Computed values

## cubic FeGaSi in F-43m
PET-OMat-S (machine-learned potential) results
unit cell volume (Z = 4): 170.0 Å³